Computed values

[r2SCAN+rVV10] SrHfTe3 (strontium hafnium telluride) (space group C2/m): nearest neighbours (Hf–Te) = 2.91 Å, nearest neighbours (Sr–Te) = 3.23 Å
[r²SCAN] ZnSeO3 (space group Pnma): nearest neighbours (Se–O) = 1.72 Å, nearest neighbours (Zn–O) = 2.06 Å